DFT results

cubic Rh$_{2}$HfSc [Fm$\bar{3}$m, #225], (110) surface by DFT (r2SCAN) => work function Φ 4.11 eV
BaRu2Ge2 [Fddd], (001) surface, ending in 2 Ru over BaGe2 by DFT (r2SCAN) => work function Φ 3.84 eV
monoclinic Zr$_{4}$BTe$_{4}$ [C2/m, #12], (010) surface, 5.6 Å thick layer by hybrid DFT (HSE06) => work function Φ 4.05 eV
orthorhombic Zn$_{3}$Ho [Pnma, #62], (100) surface, Zn-terminated, with Zn beneath by DFT (r2SCAN) => work function Φ 4.05 eV
monoclinic VTi$_{2}$C$_{2}$ [C2/m, #12], (001) surface, 11.0 Å thick layer by hybrid DFT (HSE06) => work function Φ 2.61 eV
orthorhombic Cu$_{2}$Sr$_{3}$Ge$_{3}$ [Cmcm, #63], (010) surface, 11.4 Å thick layer by DFT (r2SCAN) => work function Φ 3.09 eV
hexagonal TlSr$_{2}$ [P$\bar{6}$2m, #189], (10$\bar{1}$0) surface by DFT (r2SCAN) => work function Φ 2.63 eV
rhombohedral AlCoMo$_{4}$Ti$_{2}$ [R$\bar{3}$m, #166], (11$\bar{2}$3) surface by DFT (r2SCAN) => work function Φ 4.17 eV